Calculated properties

ordered PbSnTe0.5S1.5 in No. 123 by PBEsol (remark: doubtful: the cell and its end members may not have kept one structure) => energy of mixing from PbSnS2 and PbSnTe2 in the P4/mmm structure 81.17 meV/atom